{"compound": "half-Heusler ScPdSb", "space_group": "F-43m", "method": "r²SCAN", "isochoric heat capacity (50 K) [J/(mol K)]": 21.3, "isochoric heat capacity (100 K) [J/(mol K)]": 49.2, "isochoric heat capacity (200 K) [J/(mol K)]": 66.6, "isochoric heat capacity (298 K) [J/(mol K)]": 70.8, "isochoric heat capacity (600 K) [J/(mol K)]": 73.8, "isochoric heat capacity (1000 K) [J/(mol K)]": 74.4}
{"compound": "Sn2HfBa3O9", "space_group": "P-3m1", "method": "r²SCAN", "isochoric heat capacity (50 K) [J/(mol K)]": 64, "isochoric heat capacity (100 K) [J/(mol K)]": 158, "isochoric heat capacity (200 K) [J/(mol K)]": 261, "isochoric heat capacity (298 K) [J/(mol K)]": 309, "isochoric heat capacity (600 K) [J/(mol K)]": 354, "isochoric heat capacity (1000 K) [J/(mol K)]": 366}
{"compound": "alpha-Sn", "space_group": "Fd-3m", "experiment": "heat capacity = 26 J/(mol K) (grey, 298 K)", "method": "r²SCAN", "isochoric heat capacity (50 K) [J/(mol K)]": 11.2, "isochoric heat capacity (100 K) [J/(mol K)]": 18.9, "isochoric heat capacity (200 K) [J/(mol K)]": 23.1, "isochoric heat capacity (298 K) [J/(mol K)]": 24.1, "isochoric heat capacity (600 K) [J/(mol K)]": 24.7, "isochoric heat capacity (1000 K) [J/(mol K)]": 24.9}
{"compound": "SnInAgTe4", "space_group": "I-4", "method": "r2SCAN+rVV10", "isochoric heat capacity (50 K) [J/(mol K)]": 93.8, "isochoric heat capacity (100 K) [J/(mol K)]": 141.4, "isochoric heat capacity (200 K) [J/(mol K)]": 165.2, "isochoric heat capacity (298 K) [J/(mol K)]": 170.1, "isochoric heat capacity (600 K) [J/(mol K)]": 173.6, "isochoric heat capacity (1000 K) [J/(mol K)]": 174.3}
{"compound": "γ''-NbNi3", "space_group": "I4/mmm", "method": "r²SCAN", "isochoric heat capacity (50 K) [J/(mol K)]": 16.0, "isochoric heat capacity (100 K) [J/(mol K)]": 55.2, "isochoric heat capacity (200 K) [J/(mol K)]": 84.8, "isochoric heat capacity (298 K) [J/(mol K)]": 92.8, "isochoric heat capacity (600 K) [J/(mol K)]": 98.0, "isochoric heat capacity (1000 K) [J/(mol K)]": 99.2}
{"compound": "olivine-type EuNaGeO4", "method": "r²SCAN", "isochoric heat capacity (50 K) [J/(mol K)]": 25.2, "isochoric heat capacity (100 K) [J/(mol K)]": 65.8, "isochoric heat capacity (200 K) [J/(mol K)]": 114.1, "isochoric heat capacity (298 K) [J/(mol K)]": 137.9, "isochoric heat capacity (600 K) [J/(mol K)]": 163.1, "isochoric heat capacity (1000 K) [J/(mol K)]": 170.1}
{"compound": "Ca4DyO10B3", "space_group": "Cm", "method": "r²SCAN", "isochoric heat capacity (50 K) [J/(mol K)]": 47, "isochoric heat capacity (100 K) [J/(mol K)]": 133, "isochoric heat capacity (200 K) [J/(mol K)]": 248, "isochoric heat capacity (298 K) [J/(mol K)]": 308, "isochoric heat capacity (600 K) [J/(mol K)]": 391, "isochoric heat capacity (1000 K) [J/(mol K)]": 425}
{"compound": "BaPd5", "space_group": "P6/mmm", "method": "r²SCAN", "isochoric heat capacity (50 K) [J/(mol K)]": 68.4, "isochoric heat capacity (100 K) [J/(mol K)]": 115.8, "isochoric heat capacity (200 K) [J/(mol K)]": 139.8, "isochoric heat capacity (298 K) [J/(mol K)]": 145.2, "isochoric heat capacity (600 K) [J/(mol K)]": 148.2, "isochoric heat capacity (1000 K) [J/(mol K)]": 149.4}